Calculated properties

| Crystal | Space group | Method | Interband ε2 (0.5 eV) | Interband ε2 (0.75 eV) | Interband ε2 (1 eV) | Interband ε2 (1.25 eV) | Interband ε2 (1.5 eV) | Interband ε2 (2 eV) |
|---|---|---|---|---|---|---|---|---|
| AuCu3 | P6_3/mmc, #194 | DFT (r2SCAN) | 81 | 22 | 8.4 | 5.1 | 7.5 | 12 |